SnAg (P63/mmc); r2SCAN meta-GGA; conventional cell volume: 92.53 Å³; number of formula units Z: 2
InAlO3 (Cm, #8); vdW-DF2; cell volume V: 252.1 Å³; number of atoms in the cell: 20